DFT results

ScIr2Al3 in #191, fixed YIr2Al3 cell by LAK -> density of states within about 0.2 eV of the Fermi energy 0.550 states/eV per atom
Ru3Co2Ni2(0001) slab in #166, thickness t = 14.3 Å by DFT-r2SCAN -> surface energy γ 2.18 J m⁻²
Ni5Ga2Sb in #139 by r2SCAN+rVV10 -> formation enthalpy -0.25 eV/atom
IrZn8 in #139 by HISS -> calculated band gap E_g 0.00 eV
Nb6SnSb in #38 by DFT-r2SCAN -> worst-axis ρ_0λ 29.2 ×10⁻¹⁶ Ω m²
ordered Zr0.5Ti2.5N2 in #12 by DFT-r2SCAN -> shear modulus of elasticity 121 GPa, Young's modulus of elasticity 305 GPa, Poisson's coefficient ν 0.26, density ρ 5.39 g cm⁻³, B 212 GPa, A^U 0.29
GaAlO3(01-12) slab in #155, terminated by 2 O over GaAl, from the bulk band edges by DFT-HSE06 -> surface ionisation energy 7.93 eV
YPSe3S in P-1, Mg on Y's site by DFT-HSE06 -> E(−1/0) - E_VBM 0.66 eV, E_CBM - E(−1/0) 1.49 eV
BaCrN3(10-1) slab in #11, terminated by N over Ba by DFT-r2SCAN -> E_vac − E_F 3.41 eV
HgInSeBr in #156 by DFT-HSE06 -> calculated band gap E_g 1.77 eV
CsHgF5 in Imma by DFT-r2SCAN -> magnetization M 0.03 μB per atom
Ba4Sb2SiSe11 in #36 by r2SCAN+rVV10 -> E_above_hull 0.0 meV atom⁻¹, cohesive energy of the solid 4.05 eV/atom, density ρ 5.29 g cm⁻³, spin-orbit-corrected formation energy per atom -1.321 eV/atom [experiment: Ba4Sb2SiSe11 (orthorhombic, Cmcm): density 5.291 g/cm³ (170 K, calculated from X-ray cell)]
ZrRh2 in #194, fixed NbRh2 cell by DFT-PBEsol -> ab-plane electron-phonon resistivity at 300 K 29.55 μΩ cm, 300 K lattice-scattering resistivity along c 13.60 μΩ cm, λ 0.241, conduction-electron mean free path at 300 K 8.683 nm
hexagonal bismuth phosphate in #152, positive charge carriers (holes) by r2SCAN + spin-orbit coupling -> absolute Seebeck coefficient S(T = 900 K) at doping level N = 1e+18 cm⁻³ 835 μV/K, absolute Seebeck coefficient S(T = 900 K) at doping level N = 1e+19 cm⁻³ 636 μV/K, absolute Seebeck coefficient S(T = 900 K) at doping level N = 1e+20 cm⁻³ 438 μV/K, absolute Seebeck coefficient S(T = 900 K) at doping level N = 1e+21 cm⁻³ 242 μV/K
RbZn4(BO3)3 in #13, Ba_Rb, in the growth regime where the defect forms most readily by r2SCAN with HSE06 band edges -> formation energy at the VBM for charge state +1 -2.98 eV, formation energy at the VBM for charge state -1 5.56 eV
ZrSnF6 in Cmme by r2SCAN+rVV10 -> E_above_hull 7 meV atom⁻¹, cohesive energy of the solid 5.31 eV/atom, density ρ 4.88 g cm⁻³, spin-orbit-corrected formation energy per atom -3.463 eV/atom [experiment: ZrSnF6 (phase not stated): density 4.21 g/cm³ (298 K)]